{"formula": "La6AlGe2", "sg": "Immm", "xc": "DFT (r2SCAN)", "d(log moment)/d(log volume)": 1.48, "bulk modulus B [GPa]": 41.3}
{"formula": "monoclinic Zr4Co2Zn5", "sg": "P2/m", "xc": "DFT (r2SCAN)", "d(log moment)/d(log volume)": 2.47, "bulk modulus B [GPa]": 104}
{"formula": "orthorhombic Y2HfCo2", "sg": "Immm", "xc": "DFT (r2SCAN)", "d(log moment)/d(log volume)": 6.51, "bulk modulus B [GPa]": 75.4}
{"formula": "orthorhombic Ti4MnN2", "sg": "Cmcm", "xc": "DFT (r2SCAN)", "d(log moment)/d(log volume)": 4.44, "bulk modulus B [GPa]": 177}
{"formula": "tetragonal NiRuRh2", "sg": "P4/mmm", "xc": "DFT (r2SCAN)", "d(log moment)/d(log volume)": 2.42, "bulk modulus B [GPa]": 266}
{"formula": "hexagonal Zr6SiTe2", "sg": "P-62m", "xc": "DFT (r2SCAN)", "d(log moment)/d(log volume)": 0.81, "bulk modulus B [GPa]": 121}
{"formula": "triclinic V3O4F2", "sg": "P-1", "xc": "r²SCAN+U", "d(log moment)/d(log volume)": 0.16, "bulk modulus B [GPa]": 180}
{"formula": "orthorhombic SrNiIr", "sg": "Imma", "xc": "DFT (r2SCAN)", "d(log moment)/d(log volume)": 2.52, "bulk modulus B [GPa]": 118}
{"formula": "monoclinic AgV6O15", "sg": "Cm", "xc": "r²SCAN+U", "d(log moment)/d(log volume)": 0.03, "bulk modulus B [GPa]": 79.0}
{"formula": "YTiP", "sg": "P4/nmm", "xc": "DFT (r2SCAN)", "d(log moment)/d(log volume)": 1.47, "bulk modulus B [GPa]": 105}
{"formula": "tetragonal Ca2MnNi3As4", "sg": "P-4m2", "xc": "DFT (r2SCAN)", "d(log moment)/d(log volume)": 0.50, "bulk modulus B [GPa]": 96.3}
{"formula": "tetragonal TiFeCo2Ir2Ga2", "sg": "P-4m2", "xc": "DFT (r2SCAN)", "d(log moment)/d(log volume)": 0.63, "bulk modulus B [GPa]": 212}